r2SCAN+rVV10 run on K2PuSbTe4 (P2/m) finished: E_hull = 6 meV/atom, cohesive energy Ec = 3.32 eV/atom, D_calc = 5.51 g/cm³, formation energy with SOC = -1.008 eV/atom